{"formula": "YScCu2Ga2", "sg": "P-3m1", "xc": "r2SCAN", "unit cell dimension a [Å]": 4.258, "lattice constant c [Å]": 6.790, "crystal density [g/cm3]": 6.235, "avg. NN distance rNN [Å]": 2.632}
{"formula": "AgZn2AlSe3S", "sg": "Cm", "xc": "HSE06", "remark": "doubtful: it includes the strain energy of another functional's geometry", "ΔE_mix vs. I-42m AgZn2AlSe4 and I-42m AgZn2AlS4 [meV per atom]": 4.175}